[r²SCAN+rVV10] WHgO4 (No. 88): unit-cell volume = 307.9 Å³, number of atoms in the cell = 24, volume per atom = 12.83 Å³
[r²SCAN-L] Al7InN2P6 (No. 25): unit-cell volume (16 atoms) = 287.8 Å³
[MACE-MPA-0 (machine-learned potential)] RuIr2Co3 (P3m1): unit-cell volume = 77.46 Å³, number of atoms in the cell = 6
[r²SCAN+rVV10] C16H15F6N2P (No. 2): unit-cell volume (Z = 2) = 767.2 Å³
[PBE+U] Ba3CrTaO7 (I4mm): unit-cell volume (24 atoms) = 362.4 Å³
[PET-OMAD-S (machine-learned potential)] Ga3InNP2As (No. 25): unit-cell volume = 154.8 Å³, number of formula units Z = 1
[r²SCAN+rVV10] PdMnO4 (No. 12) (remark: not the ground state): unit-cell volume (Z = 2) = 129.9 Å³
[r²SCAN+rVV10] HfRb2O3 (No. 36): unit-cell volume = 542.2 Å³, number of formula units Z = 4, volume per atom = 22.59 Å³
[DFT-r2SCAN] Rh3Ir2O7 (P3): unit-cell volume (Z = 3) = 402.5 Å³
[DFT-r2SCAN] Mn3Si5 (No. 118): unit-cell volume = 379.8 Å³, number of formula units Z = 4
[MACE-MPA-0 (machine-learned potential)] SrIrCuZn (R3m): unit-cell volume (hexagonal axes, Z = 3) = 261.3 Å³
[rev-vdW-DF2] orthorhombic GeSe: unit-cell volume (Z = 4) = 187.2 Å³